Calculated properties

compound	space group	method	remark	result	experiment
LiAcPuTe₃	P2₁/m	r2SCAN+rVV10	-	hull distance 43 meV/atom; cohesion energy 4.31 eV/atom; calculated density 7.25 g cm⁻³; heat of formation with spin-orbit effects included -1.486 eV/atom	-
PdPuO4	P21/c	r2SCAN	-	hull distance 107 meV/atom; cohesion energy 5.02 eV/atom; calculated density 8.55 g cm⁻³; heat of formation with spin-orbit effects included -1.956 eV/atom	-
KSmS₂	R-3m	r2SCAN+rVV10	4f levels left out	hull distance 0.0 meV/atom; calculated density 3.96 g cm⁻³	-
AcBeGaO₄	I-4	r2SCAN	-	hull distance 78 meV/atom; cohesion energy 5.96 eV/atom; calculated density 6.35 g cm⁻³; heat of formation with spin-orbit effects included -2.887 eV/atom	-
CsRbK₄Bi₂	P-6m2	r2SCAN+rVV10	-	hull distance 71 meV/atom; cohesion energy 1.76 eV/atom; calculated density 3.42 g cm⁻³; heat of formation with spin-orbit effects included -0.462 eV/atom	-
Na2PdF5	C2/m	r2SCAN	-	hull distance 10 meV/atom; cohesion energy 3.61 eV/atom; calculated density 3.48 g cm⁻³	-
MgAs₂	I4₁22	r2SCAN	-	hull distance 46 meV/atom; cohesion energy 2.91 eV/atom; calculated density 3.98 g cm⁻³	-
Ba2ScNpSe6	P21/c	r2SCAN+rVV10	-	hull distance 55 meV/atom; cohesion energy 4.90 eV/atom; calculated density 5.88 g cm⁻³; heat of formation with spin-orbit effects included -1.928 eV/atom	-
BaCaSn₂O₆	Pmc2₁	r2SCAN	-	hull distance 47 meV/atom; cohesion energy 5.20 eV/atom; calculated density 6.34 g cm⁻³; heat of formation with spin-orbit effects included -2.430 eV/atom	-
Y₃ScS₆	Pnnm	r2SCAN	-	hull distance 13 meV/atom; cohesion energy 5.76 eV/atom; calculated density 3.98 g cm⁻³	-
CsTlPb₂Br₆	R3	r2SCAN+rVV10	-	hull distance 51 meV/atom; cohesion energy 3.04 eV/atom; calculated density 5.28 g cm⁻³; heat of formation with spin-orbit effects included -1.142 eV/atom	-
RbCoOSe	P2₁	r2SCAN+rVV10	-	hull distance 209 meV/atom; cohesion energy 3.84 eV/atom; calculated density 4.16 g cm⁻³	-
Cs₂SnSbH	P2₁/m	r2SCAN+rVV10	-	hull distance 0.0 meV/atom; cohesion energy 2.49 eV/atom; calculated density 4.44 g cm⁻³; heat of formation with spin-orbit effects included -0.460 eV/atom	-
CsPtO₂	Cmcm	r2SCAN+rVV10	-	hull distance 42 meV/atom; cohesion energy 4.21 eV/atom; calculated density 6.28 g cm⁻³; heat of formation with spin-orbit effects included -1.069 eV/atom	-
wurtzite InN	P63mc	r2SCAN	-	hull distance 0.0 meV/atom; cohesion energy 3.69 eV/atom; calculated density 6.86 g cm⁻³	cohesive energy = 3.86 eV per atom (heats of formation), density = 6.88 g/cm³ (hexagonal, 298 K)
K₂PtO₂	Immm	r2SCAN	-	hull distance 0.0 meV/atom; cohesion energy 3.82 eV/atom; calculated density 6.18 g cm⁻³; heat of formation with spin-orbit effects included -1.206 eV/atom	-
MnAlBr₅	C2/c	r2SCAN+U+rVV10	-	hull distance 68 meV/atom; calculated density 3.69 g cm⁻³	-
C15H16O2S2	P-1	r2SCAN+rVV10	-	hull distance 165 meV/atom; cohesion energy 4.84 eV/atom; calculated density 1.47 g cm⁻³	-
C₁₁H₁₈Cl₃N₃O₃	Pc	r2SCAN+rVV10	-	hull distance 241 meV/atom; cohesion energy 4.39 eV/atom; calculated density 1.57 g cm⁻³	-
LiSrGdS₃	C2/m	r2SCAN	-	hull distance 0.0 meV/atom; cohesion energy 4.91 eV/atom; calculated density 4.19 g cm⁻³	-
CaBiO₃	R3	r2SCAN	-	hull distance 0.0 meV/atom; cohesion energy 4.59 eV/atom; calculated density 6.66 g cm⁻³; heat of formation with spin-orbit effects included -1.923 eV/atom	-
C₄₀H₂₈N₂NiO₆	P-1	r2SCAN+rVV10	-	hull distance 211 meV/atom; cohesion energy 5.38 eV/atom; calculated density 1.58 g cm⁻³	-
Mn₃Fe₃Te₂O₁₆	P1	r2SCAN+U	-	hull distance 106 meV/atom; calculated density 5.07 g cm⁻³; heat of formation with spin-orbit effects included -1.507 eV/atom	-
WFeSn	F-43m	r2SCAN	-	hull distance 326 meV/atom; cohesion energy 4.97 eV/atom; calculated density 11.93 g cm⁻³; heat of formation with spin-orbit effects included 0.343 eV/atom	-
KMgInAs₂	C2/m	r2SCAN+rVV10	-	hull distance 72 meV/atom; cohesion energy 2.92 eV/atom; calculated density 3.72 g cm⁻³	-
Cs₂CuScI₆	Fm-3m	r2SCAN+rVV10	-	hull distance 64 meV/atom; cohesion energy 3.16 eV/atom; calculated density 4.98 g cm⁻³; heat of formation with spin-orbit effects included -1.286 eV/atom	-
C₅H₁₆NO₅P	P-1	r2SCAN+rVV10	-	hull distance 108 meV/atom; cohesion energy 4.17 eV/atom; calculated density 1.51 g cm⁻³	-
Ba2MgS2Br2	I4/mmm	r2SCAN+rVV10	-	hull distance 22 meV/atom; cohesion energy 4.46 eV/atom; calculated density 4.29 g cm⁻³	-
ZnCoCr₄O₈	F-43m	r2SCAN+U	-	hull distance 1 meV/atom; calculated density 5.27 g cm⁻³	-
RbBiCuBr₆	P1	r2SCAN+rVV10	-	hull distance 57 meV/atom; cohesion energy 2.74 eV/atom; calculated density 4.44 g cm⁻³; heat of formation with spin-orbit effects included -0.874 eV/atom	-
TiSn₄O₁₀	P-1	r2SCAN	-	hull distance 21 meV/atom; cohesion energy 5.21 eV/atom; calculated density 6.43 g cm⁻³; heat of formation with spin-orbit effects included -2.133 eV/atom	-
CaSO₃	Ama2	r2SCAN	-	hull distance 142 meV/atom; cohesion energy 4.97 eV/atom; calculated density 2.86 g cm⁻³	-